Calculated properties

* In$_{3}$Al$_{2}$GaSb$_{3}$As$_{3}$ (Cm, monoclinic): PET-MAD-S 1.6 (machine-learned potential) volume of the unit cell (Z = 2) 687.9 Å³
* Na$_{2}$SmBiSe$_{4}$ (P2/m, monoclinic): r2SCAN+rVV10 volume of the unit cell (8 atoms) 210.2 Å³, volume per atom 26.28 Å³
* Na2FeIrO6 (Cm): r2SCAN+U volume of the unit cell 219.0 Å³, number of formula units Z 2
* Eu$_{2}$TeF$_{2}$ (I4/mmm, tetragonal): DFT-r2SCAN volume of the unit cell (Z = 2) 221.2 Å³
* KCu$_{6}$Se$_{6}$ (Fmmm, orthorhombic): DFT-r2SCAN volume of the unit cell 1260 Å³, number of atoms in the cell 52
* W$_{4}$Ag (I4/m, tetragonal): DFT-r2SCAN volume of the unit cell (10 atoms) 161.7 Å³, volume per atom 16.17 Å³
* CaNiIn5 (P4/mmm): DFT-r2SCAN volume of the unit cell (Z = 1) 158.8 Å³, volume per atom 22.68 Å³
* orthorhombic strontium zirconium trioxide (Pnma, orthorhombic): rigid-ion Morse (force field) volume of the unit cell (20 atoms) 280.5 Å³
* Ca4Po3Te (Pm-3m): DFT-r2SCAN volume of the unit cell 275.3 Å³, number of atoms in the cell 8
* RbAu2PS4 (I222): DFT-r2SCAN volume of the unit cell (16 atoms) 423.4 Å³
* Al2SbAs (P4/mmm): WC volume of the unit cell 83.46 Å³, number of atoms in the cell 4
* Zn$_{2}$Al (Cmmm, orthorhombic): r2SCAN+rVV10 volume of the unit cell 178.3 Å³, number of formula units Z 4
* SrCaO4 (P2/c): DFT-HSE06 volume of the unit cell (12 atoms) 166.9 Å³
* LiDyS2 (R-3m): DFT-r2SCAN volume of the unit cell (hexagonal axes) 244.2 Å³, number of atoms in the cell 12, volume per atom 20.35 Å³
* orthorhombic Sr$_{2}$ScGaO$_{5}$: r2SCAN+rVV10 volume of the unit cell 505.1 Å³, number of atoms in the cell 36
* SrCu2Te2 (Fmmm): DFT-PBEsol volume of the unit cell 467.6 Å³, number of formula units Z 4